According to PBEsol + SOC, CaAuIn2 (space group Cmcm) has an electron–phonon coupling constant λ of 0.26, a relative contribution of the three lowest phonon branches to λ of 31 %, a Tc of 0.00 K, a superconducting critical temperature Tc (anisotropic calculation) of 0.00 K, a Sommerfeld constant γ including the electron-phonon factor (1 + λ) of 3.7 mJ/(K² mol of formula units) and a DOS at EF summed over both spin channels of 0.31 per eV per atom.
At the PBEsol + SOC level, NiSbZn (space group F-43m, #216) shows an electron–phonon coupling constant λ of 0.31, a relative contribution of the three lowest phonon branches to λ of 46 %, a Tc of 0.00 K, a superconducting critical temperature Tc (anisotropic calculation) of 0.00 K, a Sommerfeld constant γ including the electron-phonon factor (1 + λ) of 3.4 mJ/(K² mol of formula units) and a DOS at EF summed over both spin channels of 0.37 per eV per atom.
At the r2SCAN level, B2Ir3Y (space group P6/mmm, #191) shows an electron–phonon coupling constant λ of 0.98, a relative contribution of the three lowest phonon branches to λ of 65 %, a Tc of 5.9 K, a superconducting critical temperature Tc (anisotropic calculation) of 7.3 K, a Tc (McMillan) of 6.5 K and a Tc (Allen-Dynes) of 6.9 K.
At the r2SCAN level, Au2DySi2 (space group I4/mmm, #139) shows an electron–phonon coupling constant λ of 0.41, a relative contribution of the three lowest phonon branches to λ of 28 %, a Tc (superconducting, no 4f moments) of 0.23 K, a Tc (anisotropic gap, no 4f moments) of 0.26 K, a McMillan superconducting critical temperature in the absence of 4f moments of 0.28 K and a superconducting transition temperature from the Allen–Dynes equation without 4f moments of 0.29 K.